We ran DFT-r2SCAN on Ba2PtZn6 in P-3m1, trigonal and found that its CIELAB lightness L* is 84, its redness (a*) is -2, its b* value is 4 and its CIELAB chroma C* is 5.
We ran DFT-r2SCAN on Y2AgZn4Al3 in P-4m2, tetragonal and found that its CIELAB lightness L* is 77, its redness (a*) is 0.00, its b* value is 1 and its CIELAB chroma C* is 1.